Q: What does r2SCAN+rVV10 give for GeI2 (Pnma)?
A: The unit cell volume is 433.4 Å³ and the number of formula units Z is 4.

Task: estimate the DFT (r2SCAN) result for Sr3LaSc8O16 (Pm, no. 6).
Answer: volume of the conventional unit cell 350.3 Å³, number of atoms in the cell 28 and volume per atom 12.51 Å³

Q: What does PBEsol+D3(BJ) give for ordered Rb0.5K0.5MgP (P4mm, no. 99)?
A: The volume of the conventional unit cell (6 atoms) is 143.6 Å³ and the volume per atom is 23.93 Å³.

Task: estimate the DFT (r2SCAN) result for Cu2HgGeS2Se2 (Fmm2, no. 42).
Answer: conventional cell volume (Z = 4) 688.5 Å³ and volume per atom 21.52 Å³

Task: estimate the DFT (PBE) result for RbMnF4 (P21/c, no. 14).
Answer: unit cell volume 198.0 Å³ and number of atoms in the cell 12

Q: What does PET-MAD-S 1.6+D3(BJ) (machine-learned potential) give for BiScSeTe2 (R3m, no. 160)?
A: The unit cell volume (hexagonal axes) is 443.6 Å³, the number of atoms in the cell is 15 and the volume per atom is 29.57 Å³.

Task: estimate the PET-MAD-S 1.6 (machine-learned potential) result for ScY2Zn8In (Pmm2, no. 25).
Answer: unit cell volume 222.3 Å³ and number of atoms in the cell 12

Task: estimate the DFT (PBEsol) result for 6R-CaSi2 (R-3m).
Answer: unit cell volume (hexagonal axes) 383.8 Å³, number of formula units Z 6 and volume per atom 21.32 Å³

Q: What does SevenNet-l3i5 (machine-learned potential) give for UNi2Si2 (I4/mmm, no. 139)?
A: The unit cell volume (10 atoms) is 147.2 Å³.

Q: What does hybrid DFT (HSE06) give for Ta2Cd (I4/mmm, no. 139)?
A: The cell volume (Z = 2) is 113.8 Å³ and the volume per atom is 18.97 Å³.

Q: What does DFT (r2SCAN) give for Mg7Be16N15 (P-31m, no. 162)?
A: The volume of the conventional unit cell is 576.8 Å³ and the number of formula units Z is 2.

Q: What does HISS give for Zr6ScGa2N3 (C2/m, no. 12)?
A: The unit cell volume is 400.6 Å³ and the number of formula units Z is 2.

Task: estimate the r2SCAN+rVV10 result for yttrium dibromide (YBr2) (I4/mmm, no. 139).
Answer: cell volume V (6 atoms) 159.7 Å³

Q: What does DFT (PBEsol) give for CdMgZnTe3 (Cm, no. 8)?
A: The conventional cell volume (12 atoms) is 380.5 Å³.

Task: estimate the DFT (PBEsol) result for Sc8Si5C (I-4, no. 82).
Answer: cell volume V 504.0 Å³ and number of formula units Z 2

Q: What does DFT (r2SCAN) give for La47MgNi15O (Cm, no. 8)?
A: The unit-cell volume (Z = 2) is 3867 Å³.

Task: estimate the DFT (PBEsol) result for CsAuO (Cmcm, no. 63).
Answer: cell volume V 356.7 Å³ and number of atoms in the cell 12

Task: estimate the MS-B86bl result for In2AlSe4 (I-4).
Answer: unit cell volume 429.8 Å³ and number of formula units Z 2

Q: What does r2SCAN+rVV10 give for C17H14AgClN2O5 (P21/m, no. 11)?
A: The unit cell volume (Z = 2) is 842.4 Å³.

Task: estimate the DFT (PBEsol) result for InGa4N4Sb (R3m, no. 160).
Answer: cell volume V (hexagonal axes, Z = 3) 450.6 Å³

Task: estimate the r2SCAN+rVV10 result for Rb2CdCr2O8·2H2O (P-1).
Answer: cell volume (Z = 2) 509.2 Å³ and volume per atom 13.40 Å³

Q: What does MACE-MPA-0 (machine-learned potential) give for PdPt3Ge2Si2 (Pm, no. 6)?
A: The unit-cell volume (8 atoms) is 127.1 Å³.

Q: What does hybrid DFT (HSE06) give for antimony(III) fluoride (SbF3) (Ama2, no. 40)?
A: The unit cell volume is 285.8 Å³ and the number of formula units Z is 4.

Task: estimate the DFT (r2SCAN) result for CaAgAs (P-62m, no. 189).
Answer: volume of the conventional unit cell (Z = 3) 192.4 Å³

Task: estimate the HSE06+D3 result for Rb2CdSnTe4 (I-42m, no. 121).
Answer: volume of the unit cell 539.0 Å³ and number of atoms in the cell 16

Q: What does r2SCAN+rVV10 give for NaGaBr4 (I41/a)?
A: The volume of the conventional unit cell is 702.2 Å³ and the number of atoms in the cell is 24.

Task: estimate the r2SCANh result for CsRbK2Ge9 (I4mm, no. 107).
Answer: conventional cell volume 856.2 Å³, number of formula units Z 2 and volume per atom 32.93 Å³

Task: estimate the DFT (r2SCAN) result for Y2Ru3Si (P63/mmc, no. 194).
Answer: unit-cell volume (12 atoms) 209.0 Å³

Task: estimate the DFT (r2SCAN) result for pyrochlore bismuth pyrotitanate.
Answer: unit cell volume (88 atoms) 1104 Å³

Task: estimate the DFT-LDA result for Pb3(B3O7)(NO3) (Pnma, no. 62).
Answer: conventional cell volume 869.7 Å³ and number of atoms in the cell 68

Q: What does PET-MAD-S 1.6 (machine-learned potential) give for RuVO4 (Cmmm)?
A: The cell volume is 120.1 Å³ and the number of atoms in the cell is 12.

Task: estimate the DFT (r2SCAN) result for BaNi2As4 (I4/mmm, no. 139).
Answer: unit-cell volume 295.0 Å³, number of atoms in the cell 14 and volume per atom 21.07 Å³